DFT results

zinc chromate in Cmcm
functional: r2SCAN meta-GGA
magnetic moment: 0.00 μB per formula unit

NaBi₃O₈ in Cmmm
functional: r²SCAN+rVV10
net moment per formula unit: 0.00 μB

CaPtSb in Pnma
functional: r²SCAN+rVV10
net magnetic moment: 0.00 μB per formula unit

FeAu₈ in I4/mmm
functional: OFR2
remark: other calculations of this phase find no net moment
magnetic moment per formula unit: 3.14 μB

FePbGe in Ima2
functional: DFT (PBEsol)
remark: another spin order may be lower
net magnetic moment: 1.64 μB/formula unit

silver iodide in P3̄m1
functional: r²SCAN+D4
total spin moment per formula unit: 0.00 μB

Sr₂FeRuO₆ in P4/mmm
functional: r²SCAN+U
total magnetic moment: 0.00 μB/formula unit

AuCu3-type TmIn₃
functional: PBEsol+U
remark: other calculations of this phase find no net moment
total magnetic moment: 1.29 μB per formula unit

NiPS₄ in C2/m
functional: r²SCAN+rVV10
net magnetic moment: 1.00 μB/formula unit

cubic perovskite thallium manganese fluoride
functional: r²SCAN+U
magnetic moment: 0.00 μB/formula unit

SnV3C2Ge2 in Pmm2
functional: r2SCAN meta-GGA
remark: another spin order may be lower
total magnetic moment per formula unit: 2.83 μ_B

cubic rhodium silicide in P2₁3
functional: r2SCAN meta-GGA
magnetic moment per formula unit: 0.00 μB

YInN2 in Pna21
functional: r2SCAN meta-GGA
magnetic moment: 0.00 μB/formula unit

β-magnesium sulfate
functional: r²SCAN+rVV10
magnetic moment: 0.00 μB/formula unit

MgNi2O4 in Fd-3m
functional: DFT (PBE)
total spin moment: 2.00 μB/formula unit

YbC6 in P63/mmc
functional: r2SCAN meta-GGA
total magnetic moment: 0.00 μB per formula unit

Ba₃Ge₂N₄ in C2/m
functional: r2SCAN meta-GGA
total magnetic moment: 0.00 μB per formula unit

AgCrF₆ in P1̄
functional: r²SCAN+U+rVV10
magnetic moment per formula unit: 1.00 μB

RbFe2As2 in I4/mmm
functional: DFT (PBEsol)
remark: other calculations of this phase find no net moment
magnetic moment: 1.42 μB/formula unit

CaYGaGeTe₂ in R3̄m
functional: r²SCAN+rVV10
total spin moment: 0.00 μB/formula unit

ZrNb3C4 in R-3m
functional: DFT (PBEsol)
total magnetic moment: 0.00 μB/formula unit

Ga₃N₂O₂F₁₁ in C2/c
functional: r²SCAN+rVV10
total magnetic moment per formula unit: 0.00 μB

CuSnOF₇ in C2/m
functional: r²SCAN+rVV10
total spin moment: 0.00 μB per formula unit

Zr3O in Cmmm
functional: r2SCAN meta-GGA
total spin moment: 0.00 μB/formula unit

LiNiI₄ in P2/m
functional: r²SCAN-L
remark: another spin order may be lower
magnetic moment: 1.14 μB per formula unit

Mn2CoSn3 in Cmmm
functional: r2SCAN meta-GGA
total spin moment per formula unit: 8.2 μB

TlAcW₂O₈ in I4̄
functional: r2SCAN meta-GGA
magnetic moment: 0.00 μB per formula unit

selenium dioxide in P4₂/mbc
functional: r²SCAN+rVV10
magnetic moment: 0.00 μB per formula unit

LaNiCuSn₂ in P4/nmm
functional: r2SCAN meta-GGA
total magnetic moment per formula unit: 0.00 μ_B

rock-salt scandium antimonide in Fm3̄m
functional: r2SCAN meta-GGA
net magnetic moment: 0.00 μB/formula unit

ordered inverse spinel zinc orthostannate in P4₁22
functional: r²SCAN+rVV10
total spin moment: 0.00 μB/formula unit

Ge₂WO₂F₆ in Pc
functional: r²SCAN+rVV10
total magnetic moment: 0.00 μB per formula unit